- CeCs2F6 (Fm-3m, cubic): DFT-PBE unit cell volume 910.4 Å³, number of formula units Z 4
- Li2SiSeO6 (R3): MS2 unit cell volume (hexagonal axes) 275.2 Å³, number of formula units Z 3
- NiFeB (P4/nbm, tetragonal): DFT-r2SCAN volume of the conventional unit cell 212.2 Å³, number of formula units Z 8
- ZnMg3S4 (P-43m, cubic): PET-OMat-S (machine-learned potential) cell volume (8 atoms) 179.0 Å³
- CdGaInO4 (R3m, rhombohedral): DFT (LDA) cell volume V (hexagonal axes, Z = 3) 263.3 Å³
- V2Li2Se3S (P3m1, trigonal): DFT-r2SCAN cell volume 131.2 Å³, number of formula units Z 1
- β-indium monoselenide: DFT-r2SCAN volume of the unit cell (Z = 4) 246.8 Å³, volume per atom 30.85 Å³
- Ba3Au4Zn2Al2 (P-3m1): DFT-r2SCAN cell volume V (11 atoms) 297.8 Å³
- Cs2HgMnCl6 (I4/mmm): DFT-HSE06 conventional cell volume (Z = 2) 595.4 Å³
- FeLaRb8 (Cmcm, orthorhombic): DFT-r2SCAN unit-cell volume (Z = 4) 2979 Å³, volume per atom 74.47 Å³
- PtZr6Se2 (P-62m, hexagonal): DFT-r2SCAN unit-cell volume 181.7 Å³, number of formula units Z 1, volume per atom 20.19 Å³
- In3Zn3AsP2Te3 (Cm, monoclinic): HISS cell volume V 653.2 Å³, number of formula units Z 2
- erbium monosilicide (ErSi) (Cmcm, orthorhombic): optB88-vdW volume of the conventional unit cell (8 atoms) 167.6 Å³, volume per atom 20.95 Å³
- GaPdCu2 (P4/mmm, tetragonal): DFT-r2SCAN unit cell volume 52.04 Å³, number of formula units Z 1
- HgAg2I3Br (Cm, monoclinic): r²SCAN+rVV10 unit cell volume (Z = 2) 491.3 Å³
- C2H8ClN (C2/m, monoclinic): r²SCAN+D4 unit cell volume (48 atoms) 448.4 Å³
- VHP2O7 (P21): r²SCAN+U unit cell volume (Z = 2) 259.2 Å³, volume per atom 11.78 Å³
- GeZr2TiO8 (Pmm2, orthorhombic): MACE-MPA-0 (machine-learned potential) cell volume 132.5 Å³, number of atoms in the cell 12
- Rb2NaRhF6 (Fm-3m): DFT-r2SCAN cell volume V (Z = 4) 607.2 Å³
- M'-type yttrium tantalate: PET-OMAD-S (machine-learned potential) unit cell volume (12 atoms) 145.2 Å³, volume per atom 12.10 Å³
- MoHfTi2Si4 (Pmm2, orthorhombic): DFT-PBE unit cell volume (Z = 1) 124.5 Å³, volume per atom 15.57 Å³
- RhIrMn3Se8 (Cm, monoclinic): DFT-PBEsol (remark: not the ground state) unit cell volume 540.2 Å³, number of formula units Z 2
- PbPtMg (Pnma, orthorhombic): DFT-r2SCAN unit cell volume 254.8 Å³, number of formula units Z 4
- Sn3HfO8 (Pm, monoclinic): DFT-PBE unit-cell volume (Z = 1) 225.3 Å³
- NiTi2 (I4/mmm, tetragonal): r²SCAN+rVV10 cell volume V (6 atoms) 85.91 Å³, volume per atom 14.32 Å³
- Ru8Cu (I4/mmm): DFT-PBEsol unit cell volume 237.9 Å³, number of formula units Z 2, volume per atom 13.22 Å³
- Co4MnLu (P6/mmm, hexagonal): DFT-r2SCAN unit-cell volume (12 atoms) 167.2 Å³, volume per atom 13.93 Å³
- D022 niobium trialuminide: OFR2 unit cell volume (8 atoms) 125.3 Å³
- Cu3CsS2 (P-3m1, trigonal): r²SCAN+rVV10 conventional cell volume 157.1 Å³, number of formula units Z 1, volume per atom 26.18 Å³
- SnGeSe2 (P4/mmm, tetragonal): SCAN unit-cell volume 98.53 Å³, number of formula units Z 1
- W4Ti3 (Fmm2, orthorhombic): DFT-r2SCAN conventional cell volume 452.9 Å³, number of formula units Z 4, volume per atom 16.18 Å³
- Pb2HfSnO6 (P4/mmm): DFT-PBE cell volume V (10 atoms) 141.8 Å³